Q: What does DFT (r2SCAN) give for Nd4Ni2PbSb3 (No. 25)?
A: The formation enthalpy is -1.0 eV per atom.

Q: What does r2SCAN+U give for K2Ni(O2)2 (No. 71)?
A: The formation enthalpy is -0.9 eV per atom.

Task: estimate the DFT (r2SCAN) result for SrPbF5 (No. 63).
Answer: formation enthalpy -3.1 eV per atom

Task: estimate the r2SCAN+D4 result for YAc3Te6 (R-3c).
Answer: formation enthalpy -1.8 eV per atom

Task: estimate the DFT (PBE) result for In2TiCl6 (Fm-3m).
Answer: formation enthalpy -1.3 eV per atom

Q: What does DFT (PBE) give for K2Te (Fm-3m)?
A: The formation enthalpy is -1.0 eV per atom.

Q: What does DFT (r2SCAN) give for LiPd2Al (No. 123)?
A: The formation enthalpy is -0.8 eV per atom.

Task: estimate the DFT (PBE) result for YIrP (No. 194).
Answer: formation enthalpy -1.2 eV per atom

Task: estimate the DFT (r2SCAN) result for Ti3MoC4 (No. 221).
Answer: formation enthalpy -0.8 eV per atom

Q: What does PBE+D3 give for CdZnSeTe (I-4m2) (remark: doubtful: it includes the strain energy of another functional's geometry)?
A: The formation enthalpy is -0.5 eV per atom.

Q: What does DFT (r2SCAN) give for GeTc2O6 (No. 136)?
A: The formation enthalpy is -1.7 eV per atom.

Task: estimate the DFT (r2SCAN) result for As2P2Te (No. 19) (NM calculation).
Answer: formation enthalpy 0.1 eV per atom